First-principles data

crystal & space group & case & functional & remark & result \\
\hline
ordered Mg₀.₇₅Hg₀.₂₅Te & P4̄3m & point defect Teᵢ & r²SCAN+rVV10 with HSE06 band edges & - & transition level above valence band (+2/+1) 0.12 eV; transition level below conduction band (+2/+1) 1.87 eV; transition level above valence band (+1/0) 0.64 eV; transition level below conduction band (+1/0) 1.35 eV \\
B4 Ce1 Fe4 & P4₂/n & - & DFT (r2SCAN) & - & nearest neighbours (B–B) 1.76 Å; nearest neighbours (Fe–B) 2.02 Å; nearest neighbours (Ce–B) 2.77 Å \\
Co2 Ge1 & Pnma & - & r²SCAN + spin-orbit coupling & - & magnetic anisotropy constant 0.36 MJ/m³; magnetic anisotropy energy 0.038 meV per magnetic atom; magnetic anisotropy field 1.5 T; magnetic hardness parameter 1.15; bound on the energy product 69 kJ/m³; spin magnetisation 0.59 T \\
Np1 Sn3 & Pm3̄m & +3% isotropic strain within the (001) plane & PET-OMat-S (machine-learned potential) & - & energy relative to the unstrained cell 5.105 meV/atom; mean in-plane stress, positive in tension 1.531 GPa \\
Se3 Tl1 & Aea2 & - & r²SCAN+rVV10 & - & states at Fermi level with spin-orbit coupling 0.61 per eV per atom \\
Ru2 V1 Zn1 & P4/mmm & - & DFT (r2SCAN) & metallic, and in good metals electrons carry most of the heat & electronic thermal conductivity by Wiedemann Franz at 300 K 27 W/(m K); bulk over shear modulus 2.52; longitudinal sound speed 6.06 km/s; transverse sound speed 3.08 km/s; mean sound speed 3.46 km/s; Debye temperature 434 K; minimum lattice thermal conductivity 1.2 W/(m K) \\
Cu2 O5 Ra2 & Pna2₁ & - & r²SCAN+U+rVV10 & - & net moment 0.00 μB per atom \\
BaSr3Mg4 & P4/mmm & - & DFT (r2SCAN) & - & colour CIELAB (L*) 81; colour CIELAB (a*) -5; colour CIELAB (b*) 1; colour CIELAB (C*) 6 \\
Mo7 V1 & P4/mmm & - & DFT (r2SCAN) & - & phonon-limited resistivity at 300 K along the best direction in r2SCAN, with any correction for spin-orbit coupling 6.32 μΩ cm \\
Ir12 Mn3 V1 & P4/mmm & - & DFT (r2SCAN) & - & mean Bader basin volume (V) 8.3 Å³; mean Bader basin volume (Mn) 9.0 Å³; mean Bader basin volume (Ir) 15.6 Å³ \\
Ti2 V1 Zn1 & P4/mmm & - & DFT (r2SCAN) & - & unscreened plasma energy of free electrons 1.98 eV; least unscreened plasma energy over polarisations 1.67 eV; lowest plasmon 16.33 eV; sunlight absorbed by an opaque piece 46 %; daylight through a 10 nm film 24 %; width of hyperbolic range 0.00 eV \\
Nb2 O9 Sr4 & P6₃/m & XPS Nb 3d signal, reference: niobium, in space group 229 & DFT (r2SCAN) & - & binding energy from the valence band top 204.44 eV; binding energy shift 2.14 eV; initial state part of the shift 0.02 eV; screening part of the shift 2.12 eV \\